r2SCAN+rVV10 predicts that monoclinic NaGeTaO5 [C2/c] has a formation energy of -2.54 eV per atom.

r2SCAN gives K2HfPoO6 [Fm-3m] a formation energy of -2.13 eV per atom.

PBEsol predicts that orthorhombic Ti4NiCu3 [Pmm2] has a formation energy of -0.20 eV per atom.

r2SCAN predicts that tetragonal Pd4Pt4Te [I4/mmm] has a formation energy of -0.09 eV per atom.

r2SCAN+rVV10 gives MgTaSbO6 [Cmmm] a formation energy of -2.60 eV per atom.

r2SCAN+U gives orthorhombic potassium manganese chloride (KMnCl3) [Pnma] a formation energy of -1.90 eV per atom. Experiment gives KMnCl3 (phase not stated) a formation enthalpy of -223.4 kcal/mol (298 K, solution calorimetry).

HSE06+D3 gives tetragonal CsAuCl3 perovskite a formation energy of -1.21 eV per atom.

r2SCAN+rVV10 predicts that orthorhombic Y6CoTe2 [Amm2] has a formation energy of -0.73 eV per atom.

PBE0 gives trigonal LaZrSbO6 [P312] a formation energy of -2.80 eV per atom.

r2SCAN predicts that Sr2ScPd4Ga3 [P-4m2] has a formation energy of -0.76 eV per atom.

HSE06+D3 predicts that tetragonal germanium diselenide (GeSe2) [I4_1/a] has a formation energy of -0.27 eV per atom. When GeSe2 (phase not stated) is measured, the formation enthalpy is -93.2 kJ/mol (298.15 K).

r2SCAN+rVV10 gives rhombohedral K4Y3InS8 [R-3m] a formation energy of -1.92 eV per atom.